HfNbGaC in Pm / DFT (PBEsol) / volume per atom: 14.9 Å³ per atom